Compound	Space group	Theory	Optical dielectric constant (real part, 633 nm)	Optical dielectric constant (imaginary part, 633 nm)
intermetallic Zr5Hg3	P4/mmm	DFT (r2SCAN)	1.9	19
intermetallic LuNi4Cd	F-43m	DFT (r2SCAN)	-12	17
intermetallic BaCa2Ag9	R-3m	DFT (r2SCAN)	-13	6.2
lutetium cobalt boride (Lu4CoB13)	P4/mnc	DFT (r2SCAN)	0.71	13
Ca4Pt3Au	P4/mmm	DFT (r2SCAN)	-15	17
intermetallic Cu5Au2Ga2	P-1	DFT (r2SCAN)	-14	19
Ca7Sn2GeN2	Cmmm	DFT (r2SCAN)	11	10
Mg3Au4Al2	C2/m	DFT (r2SCAN)	-14	21
silver gold telluride (AgAu2Te4)	I41/a	r2SCAN+rVV10	3.0	21
magnesium germanide (Mg5Ge3)	I4/mcm	DFT (r2SCAN)	9.8	32
hafnium nickel tin antimonide (Hf10NiSnSb4)	I422	DFT (r2SCAN)	-2.0	16
Yb2FeS4	Fd-3m	DFT (r2SCAN)	7.8	3.7
intermetallic Ir5GaAl4	P4/mmm	DFT (r2SCAN)	2.2	15
SrGeN	P4/nmm	DFT (r2SCAN)	0.29	1.7
intermetallic Ni8Ru	I4/mmm	DFT (r2SCAN)	-15	27
La3Si5	Cmcm	DFT (r2SCAN)	4.0	16